{"formula": "Mg3SnO", "sg": "#221", "xc": "LAK", "cell volume V (5 atoms) [Å³]": 83.15, "volume per atom [Å³]": 16.63}
{"formula": "NbVAsP", "sg": "Imm2", "xc": "DFT-PBE", "cell volume V (8 atoms) [Å³]": 125.3}
{"formula": "Hf3NiRh2InAl2", "sg": "#38", "xc": "DFT-r2SCAN", "cell volume V (18 atoms) [Å³]": 304.4}
{"formula": "Tl2US2Br4", "sg": "C2/m", "xc": "r2SCAN+rVV10", "cell volume V [Å³]": 552.4, "number of atoms in the cell": 18}
{"formula": "Ti2Ag", "sg": "#139", "xc": "SevenNet-l3i5 (machine-learned potential)", "cell volume V [Å³]": 104.3, "number of atoms in the cell": 6}
{"formula": "ZnRu2O5", "sg": "#63", "xc": "DFT-r2SCAN", "cell volume V (Z = 4) [Å³]": 382.1, "volume per atom [Å³]": 11.94}
{"formula": "Cd2Hg2S3Te", "sg": "#7", "xc": "DFT-r2SCAN", "cell volume V (16 atoms) [Å³]": 446.0}
{"formula": "Ca2PdZn2", "sg": "#71", "xc": "PET-OMat-S (machine-learned potential)", "cell volume V (Z = 2) [Å³]": 225.4, "volume per atom [Å³]": 22.54}
{"formula": "NiAg2In", "sg": "#156", "xc": "DFT-r2SCAN", "cell volume V [Å³]": 67.90, "number of formula units Z": 1}
{"formula": "L12 Mn3Sb", "xc": "r2SCAN+rVV10", "cell volume V (Z = 1) [Å³]": 65.58, "volume per atom [Å³]": 16.40}
{"formula": "HgMg3S2Se2", "sg": "#156", "xc": "DFT-r2SCAN", "cell volume V [Å³]": 201.8, "number of formula units Z": 1, "volume per atom [Å³]": 25.23}
{"formula": "Rh2CoAs", "sg": "I4/mmm", "xc": "DFT-r2SCAN", "cell volume V (8 atoms) [Å³]": 106.2}
{"formula": "CuMgF4", "sg": "#65", "xc": "r2SCAN+U", "cell volume V [Å³]": 135.7, "number of formula units Z": 2, "volume per atom [Å³]": 11.31}
{"formula": "CsAuCdSe2", "sg": "#67", "xc": "DFT-r2SCAN", "cell volume V [Å³]": 628.9, "number of formula units Z": 4}
{"formula": "GeSi3", "sg": "#115", "xc": "DFT (LDA)", "cell volume V (4 atoms) [Å³]": 80.25}
{"formula": "YMgZn4", "sg": "#191", "xc": "DFT-r2SCAN", "cell volume V (Z = 1) [Å³]": 109.1}